First-principles data

r2SCAN+D4 run on PNCl2 [Pnma] finished: total magnetic moment per atom = 0.00 μB/atom
DFT-r2SCAN run on Ba4Nb4O11 [P4/mmm, no. 123] finished: total magnetic moment per atom = 0.12 μB/atom
DFT-r2SCAN run on LiNbO3-type FeO3Sc finished: total magnetic moment per atom = 0.00 μB/atom
DFT-r2SCAN run on HoPdCu4 [F-43m] (remark: 4f moments left out) finished: total magnetic moment per atom = 0.00 μB/atom
r2SCAN+U run on Cr2O6V [P21/c, no. 14] finished: total magnetic moment per atom = 0.56 μB/atom
rev-vdW-DF2 run on Ge2I2Te [R-3m, no. 166] finished: total magnetic moment per atom = 0.00 μB/atom
DFT-r2SCAN run on Rb2NaBN2 [I4/mmm] finished: total magnetic moment per atom = 0.00 μB/atom
r2SCAN+rVV10 run on S2SnSr [P31, no. 144] finished: total magnetic moment per atom = 0.00 μB/atom
DFT-r2SCAN run on Ga2IrLaSi [I4mm, no. 107] finished: total magnetic moment per atom = 0.00 μB/atom
DFT-r2SCAN run on NaAgBr2 [R-3m] finished: total magnetic moment per atom = 0.00 μB/atom
DFT-r2SCAN run on CsGeLuO4 [Pna21, no. 33] finished: total magnetic moment per atom = 0.00 μB/atom
r2SCAN+rVV10 run on AgCsTe [Pmma, no. 51] finished: total magnetic moment per atom = 0.00 μB/atom
DFT-r2SCAN run on KLaWH9 [P-6m2] finished: total magnetic moment per atom = 0.00 μB/atom
DFT-r2SCAN run on CrF4InRb [Cm, no. 8] finished: total magnetic moment per atom = 0.00 μB/atom
DFT-r2SCAN run on KCr4O8 [I4/m] finished: total magnetic moment per atom = 0.69 μB/atom [observed: saturation moment per atom = 0.68 μB]
DFT-r2SCAN run on Ba3FeNbO7 [I4mm, no. 107] finished: total magnetic moment per atom = 0.00 μB/atom